Task: estimate the r2SCAN result for LaAgO$_{2}$ [R-3m, No. 166].
Answer: magnetic moment per atom 0.00 μ_B/atom

Task: estimate the PBEsol result for F$_6$NaRu [R$\bar{3}$] ((0001) in-plane biaxial strain of -0.5%) (remark: doubtful: it relaxed to a cell whose proportions differ from the given one's by over 8%).
Answer: magnetic moment per atom 0.38 μ_B/atom

Q: What does PBEsol give for a (111) film of K$_{2}$VBr$_{6}$ (around 12 Å in thickness, indices relative to the ordered structure's axes, outermost K exchanged for Cs)?
A: The magnetic moment per atom is 0.11 μ_B/atom.

Q: What does r2SCAN give for ZrTi$_{7}$Ni$_{5}$ [Imm2, No. 44]?
A: The magnetic moment per atom is 0.00 μ_B/atom.